compound & space group & system & method & remark & result \\
\hline
Ni₃GeSe₄ & I4̄2m, No. 121 & neutral Va_Ni defect (site 2 of 2), periodic cell with 32 atoms & mBEEF & - & mean density of states in a window of roughly ±0.4 eV centred on EF 0.808 states/eV per atom \\
Cd₄ZnO₅ & I4, No. 79 & n-type conduction & r²SCAN + SOC & The undoped crystal's own electrons and holes change the coefficient by 10 μV/K or more up to 10¹⁸ per cm³ at 300 K, up to 10¹⁹ at 600 K and up to 10¹⁹ at 900 K, and the second set's often at heavier doping and lower temperature too. Those values hang on the gap, and on giving electrons and holes the same relaxation time. r2SCAN usually makes a gap too narrow. HSE06 gives these bands a gap of 1.05 eV & thermopower S with 1e+18 carriers/cm³ at 600 K -98 μV K⁻¹; thermopower S with 1e+19 carriers/cm³ at 600 K -122 μV K⁻¹; thermopower S with 1e+20 carriers/cm³ at 600 K -50 μV K⁻¹ \\
GdWO4Cl & C2/m & - & r²SCAN and HSE06 & - & wavenumber ν̃ of the most intense IR line 901 cm-1; IIR of the strongest band 1386 km/mol; combined IR intensity of all vibrational modes 5060 km/mol; frequency of the highest polar LO mode 1003 cm-1 \\
MgZrO₃ & R3c, No. 161 & - & r²SCAN+rVV10 & - & compression modulus 163 GPa \\